DFT results

Sr$_{2}$ZrPd$_{3}$As$_{4}$ in P-4m2 | DFT-r2SCAN | field gradient Vzz (Sr) 0.89 ×10²¹ V/m² | field gradient's asymmetry (Sr) 0.06 | quadrupole coupling size (Sr) 6.55 MHz | highest NQR line (Sr) 1.09 MHz | field gradient Vzz (Zr) 4.82 ×10²¹ V/m² | field gradient's asymmetry (Zr) 0.00
GeMoO$_{5}$ in P2$_{1}$/c | r2SCAN+rVV10 | volume 10.3 Å³ per atom
Hg$_{2}$Zn$_{3}$S$_{2}$Te$_{3}$ in R3m, -1% equibiaxial strain in (10-10) | DFT-PBEsol | energy relative to the unstrained cell 1.297 meV/atom | mean in-plane stress, positive in tension -0.811 GPa
stibioclaudetite (SbAsO$_{3}$) | r2SCAN+rVV10 | bulk modulus 24 GPa
zinc-blende gallium nitride in F-43m, interstitial N (N$_{\mathrm{i}}$) | r2SCAN with HSE06 band edges | transition level above valence band (+2/+1) 0.34 eV | transition level below conduction band (+2/+1) 2.66 eV | transition level above valence band (+1/0) 2.36 eV | transition level below conduction band (+1/0) 0.65 eV | transition level above valence band (0/-1) 2.57 eV | transition level below conduction band (0/-1) 0.43 eV
magnesium in R-3m | DFT-r2SCAN | permittivity at 633 nm (ε1) -32 | permittivity at 633 nm (ε2) 7.5
TiCoIrAl in F-43m | DFT-r2SCAN | states at the Fermi level 0.28 per eV per atom
In$_{3}$GaPAs$_{3}$ in P3m1, -0.75% equibiaxial strain in (0001) | MACE-MPA-0+D3(BJ) (machine-learned potential) | energy relative to the unstrained cell 1.189 meV/atom | mean in-plane stress, positive in tension -0.969 GPa
Ti3C2Bi2 in R-3m | r2SCAN+rVV10 | volume 16.9 Å³ per atom
CuNiS$_{2}$ in P-4m2 | DFT-r2SCAN | Curie Weiss temperature -325 K
Rb2AgVTe4 in Fddd | r2SCAN+rVV10 | energy above hull 37 meV/atom | cohesive energy 3.18 eV/atom | density 4.89 g/cm³ | formation energy with spin-orbit coupling -0.702 eV/atom
PaPu2F12 in C2/m | r2SCAN+U | plasma frequency 0.13 eV | rms Fermi velocity 0.11 ×10⁵ m/s | resistivity times mean free path 353 ×10⁻¹⁶ Ω m² | lowest plasma frequency 0.10 eV | highest plasma frequency 0.15 eV | resistivity times mean free path along best axis 271 ×10⁻¹⁶ Ω m²
Sr$_{2}$FeAuP$_{2}$ in P-6m2 | PBEsol+SOC (remark: not the ground state) | net moment 0.39 μB per atom
antiperovskite tetracobalt nitride, +1.5% equibiaxial strain in (111) | DFT-r2SCAN | lowest optical phonon at the zone centre (negative if imaginary) 118.3 cm⁻¹
Rb$_{10}$Se$_{4}$S in I4/m | r2SCAN+rVV10 | mean electron mass 0.34 electron masses
SrBiF$_{7}$ in P2$_{1}$/m | r2SCAN shifted to the HSE06 gap | refractive index at 589 nm (along b) 1.61 | refractive index at 589 nm (at 19° from a) 1.63 | refractive index at 589 nm (at 23° from c) 1.64
kesterite-type Ag2ZnGeS4 | AMSET without the carriers' screening of phonons (r2SCAN's bands fitted to HSE06's, with spin-orbit coupling) | mobility of electrons at 600 K by AMSET 93 cm²/(V s) | peak power factor with electrons at 600 K by AMSET 4.4 μW/(cm K²) | Seebeck coefficient with 10¹⁹ electrons per cm³ at 600 K by AMSET -193 μV/K | peak figure of merit with electrons at 600 K for an assumed lattice 0.22 | mobility of electrons at 600 K by AMSET along the second-best axis 90 cm²/(V s) | rate at which polar phonons scatter electrons in the pure crystal at 600 K 76.2 per ps
Bi(01-12) deposited on Si$_{2}$N$_{2}$O(010) | r2SCAN+rVV10 | shortest distance across 2.81 Å | interface dipole -1.75 eV
Ba3MgSb2O9 in P63/mmc | DFT-r2SCAN | calculated least direct gap 3.80 eV | calculated band gap with spin-orbit coupling 3.81 eV
KAlC$_{2}$O$_{6}$ in R-3, neutral interstitial O (O$_{\mathrm{i}}$), 40 atoms per supercell, pure elements as reference | MACE-MPA-0+D3(BJ) (machine-learned potential) | defect formation energy 2.00 eV
Y$_{3}$CuO$_{6}$ in P-1, n-type carriers | HSE06 + SOC | highest power factor over relaxation time (300 K) 9.4 ×10¹⁰ W/(m K² s) | highest power factor over relaxation time (600 K) 18 ×10¹⁰ W/(m K² s) | highest power factor over relaxation time (900 K) 23 ×10¹⁰ W/(m K² s)
ScHfPt4Ga2 in P-6m2 | DFT-r2SCAN | quadrupole coupling size (Hf) 960 MHz | highest NQR line (Hf) 206 MHz | field gradient Vzz (Ga) 10.7 ×10²¹ V/m² | field gradient's asymmetry (Ga) 0.00 | quadrupole coupling size (Ga) 44.3 MHz | highest NQR line (Ga) 22.2 MHz
ScRuGa$_{3}$ in Pm-3m | DFT-r2SCAN | wavelength (dip in reflectance) 400 nm | reflectance (dip in reflectance) 42 %
VFePt in Cmcm | DFT-r2SCAN | mean Bader charge (V) 1.06 e | mean Bader charge (Fe) 0.22 e | mean Bader charge (Pt) -1.29 e
NiTaF6 in Fm-3m | PBEsol+DMFT | largest lasting moment of a d shell in the paramagnet 1.956 μB | largest instantaneous moment of a d shell 1.971 μB
NiS(11-20) deposited on MgTe(11-20) | r2SCAN+rVV10 | shortest distance across 2.44 Å
Ba$_{2}$TiAs$_{3}$ in Cmcm | r2SCAN+rVV10 | field gradient Vzz (Ba) 9.02 ×10²¹ V/m² | field gradient's asymmetry (Ba) 0.14 | quadrupole coupling size (Ba) 51.4 MHz | highest NQR line (Ba) 25.8 MHz | field gradient Vzz (Ti) -2.63 ×10²¹ V/m² | field gradient's asymmetry (Ti) 0.13
Ca$_{2}$InSi$_{2}$ in P4/mbm | DFT-r2SCAN | quadrupole coupling size (In) 117 MHz | highest NQR line (In) 19.5 MHz | field gradient Vzz (Si) -4.35 ×10²¹ V/m² | field gradient's asymmetry (Si) 0.52
LuBiO$_{4}$ in P2$_{1}$/c | r2SCAN shifted to the HSE06 gap | calculated onset above band gap 0.16 eV | onset of direct absorption at 10 per μm 2.88 eV | direct absorption at 589 nm 0.00 per μm | efficiency of an ideal solar cell 0.5 μm thick by direct absorption 16.2 %
La2MnRu3As4 in P-4m2 | DFT-PBEsol | density of states within about 0.2 eV of the Fermi level 0.758 states/eV per atom | spin polarisation near the Fermi level -13.68 % | largest spin moment on one atom 2.762 μB
Sr$_{3}$Ni$_{2}$O$_{6}$ in R-3c, temperature: 600 K | r2SCAN+U | median free path (heat carriers) 15 nm | median speed (heat carriers) 3.4 km/s | median lifetime (heat carriers) 4.2 ps
LiScGa$_{2}$Cl$_{6}$ in P2$_{1}$/c | DFT-r2SCAN | energy of formation -1.68 eV per atom